Q: What does DFT-r2SCAN give for TaRh$_7$ (Fm$\bar{3}$m, no. 225)?
A: The mass per unit volume is 13.28 g/cc, the energy relative to competing phases is 33 meV/atom, the crystal binding energy relative to isolated atoms is 6.02 eV atom⁻¹ and the electronic DOS g(E$_F$) is 1.01 per eV per atom.

Task: estimate the DFT-r2SCAN result for Ba2Pt3O8 (C2/m).
Answer: hole mass 13° off the a-axis 1.3 m_0, m$_h$* (∥ b) 3.6 m_0 and effective hole mass along a direction tilted 13° from the normal to the a–b plane 4.0 m_0

Task: estimate the DFT-r2SCAN result for SmAgUO$_5$ (R$\bar{3}$m, no. 166).
Answer: mass per unit volume 9.24 g/cc and energy relative to competing phases 97 meV/atom

Task: estimate the r²SCAN with HSE06 band edges result for a Ru$_{i}$ center in WO$_3$ (tungsten trioxide) (P2$_1$/c, no. 14) (remark: further charges may be stable).
Answer: photoluminescence linewidth at 300 K for recombination of a valence-band hole with the defect in charge state +3 0.60 eV

Task: estimate the HSE06 + SOC result for holes in CaO$_2$ (calcium peroxide) (Immm, no. 71).
Answer: thermoelectric power at 900 K and a carrier density of 1e+18 cm⁻³ 773 μV K⁻¹, thermoelectric power at 900 K and a carrier density of 1e+19 cm⁻³ 575 μV K⁻¹, thermoelectric power at 900 K and a carrier density of 1e+20 cm⁻³ 378 μV K⁻¹ and thermoelectric power at 900 K and a carrier density of 1e+21 cm⁻³ 198 μV K⁻¹

Task: estimate the DFT-r2SCAN result for the (100) surface of spinel cadmium aluminate.
Answer: γ$_{surf}$ 1.4 J m-2

Q: What does r²SCAN shifted to the HSE06 gap + SOC give for Cl4 I2 Rb2 Th1 (I4/mmm)?
A: The optical absorption edge at 1 μm⁻¹ (direct transitions only) is 4.91 eV, the computed absorption onset relative to the band gap is 0.12 eV, the optical absorption edge at 10 μm⁻¹ (direct transitions only) is 5.21 eV, the 589 nm absorption coefficient due to k-conserving transitions is 0.00 per μm and the ideal solar cell efficiency for a 0.5 μm thick absorber with direct absorption only is 0.0 %.

Task: estimate the r²SCAN+rVV10 result for Au$_4$S (P$\bar{1}$, no. 2).
Answer: formation energy 0.0 eV atom⁻¹